We ran HSEsol on ZrSnTe4 (space group Cmc21) and found that its volume of the conventional unit cell is 751.7 Å³ and its number of atoms in the cell is 24.

When KCu3Re6Te3S8 (space group R3c) is calculated with r2SCAN, the volume of the conventional unit cell (hexagonal axes, 126 atoms) is 2824 Å³.

We ran PET-OMAD-S+D3(BJ) (machine-learned potential) on InTe (indium(II) telluride) (space group R3m) and found that its volume of the conventional unit cell (hexagonal axes, 12 atoms) is 391.8 Å³ and its volume per atom is 32.65 Å³.

When angelellite (Fe4O3(AsO4)2) (space group P-1) is calculated with r2SCAN+U, the volume of the conventional unit cell (Z = 1) is 190.7 Å³.

When wurtzite aluminium arsenide (space group P6_3mc) is calculated with PET-MAD-S 1.6 (machine-learned potential), the volume of the conventional unit cell (Z = 2) is 91.78 Å³.

We ran PET-OMat-S+D3(BJ) (machine-learned potential) on B-β caesium tin iodide and found that its volume of the conventional unit cell (10 atoms) is 463.9 Å³ and its volume per atom is 46.39 Å³.

We ran PBEsol on YLu3B4 (space group Cm) and found that its volume of the conventional unit cell is 263.0 Å³ and its number of formula units Z is 2.

When Zn2Mo3N (space group P4_132) is calculated with HSE06, the volume of the conventional unit cell (24 atoms) is 307.7 Å³.